Calculated properties

| formula | symmetry | system | method | result |
|---|---|---|---|---|
| Ag4Sn2Te5 | #166 | - | HSE06 | calculated band gap 0.0 eV |
| K2H2Te | #15 | - | HLE17 | calculated band gap 4.1 eV |
| beta-lead dioxide (100) | #136 | O termination above Pb | r²SCAN | tensile surface stress averaged over directions 1.7 N/m |
| Y2FeIrAl4 | #38 | - | r²SCAN | elastic constant (C11) 144 GPa; elastic constant (C12) 96.0 GPa; elastic constant (C13) 50.2 GPa; elastic constant (C22) 174 GPa; elastic constant (C23) 61.7 GPa; elastic constant (C33) 134 GPa |